CrRh₂O₄ [#227] was studied in DFT-PBEsol (remark: doubtful), where its volume of the conventional unit cell (56 atoms) equals 598.2 Å³.

Within AM05, RbZn₂I₅ [#5] is found to have a unit-cell volume (16 atoms) of 710.3 Å³ and a volume per atom of 44.39 Å³.

Within CHGNet 0.3.0 (machine-learned potential), B₄AlSbAs₄ [#8] is found to have a volume of the unit cell (20 atoms) of 332.8 Å³.

Ti4CuInC2 [P-6m2] was studied in SCAN, where its unit-cell volume (Z = 1) equals 110.6 Å³.

Sb2SeTe2 [R3m] was studied in PBE+D3(BJ), where its unit cell volume (hexagonal axes, Z = 3) equals 442.9 Å³.

Within EAM (force field), Cu₂Au₇ [#162] is found to have a unit cell volume of 143.5 Å³ and a number of atoms in the cell of 9.

BAl₃As₂P₂ [#6] was studied in SevenNet-0 (machine-learned potential), where its conventional cell volume (Z = 1) equals 155.3 Å³.

ZrGeF₆ [#146] was studied in DFT-r2SCAN, where its unit cell volume (hexagonal axes) equals 405.1 Å³ and its number of atoms in the cell equals 24.

TiO₂-II [#60] was studied in mBEEF, where its unit cell volume equals 122.6 Å³ and its number of atoms in the cell equals 12.

Within revPBE, In₆AlSb₅As₂ [#160] is found to have a unit-cell volume (hexagonal axes, 42 atoms) of 1463 Å³ and a volume per atom of 34.84 Å³.

Within DFT-PBEsol, Nb3MoCu2Al6 [P3m1] is found to have a cell volume of 174.8 Å³ and a number of formula units Z of 1.

YGaAl₂O₆ [#155] was studied in DFT-PBE, where its volume of the unit cell (hexagonal axes) equals 300.2 Å³ and its number of formula units Z equals 3.

AuGaTe2 [Ibam] was studied in DFT-r2SCAN, where its volume of the conventional unit cell (Z = 4) equals 488.3 Å³.

Within MS-PBEl, cubic Ti₂C is found to have a volume of the unit cell (48 atoms) of 644.1 Å³.

La2Lu2Ge2O [I4/mmm] was studied in DFT-r2SCAN, where its unit cell volume (Z = 2) equals 327.1 Å³.

Within SevenNet-0 (machine-learned potential), LuGdO4 [Cm] is found to have a cell volume V (12 atoms) of 154.1 Å³.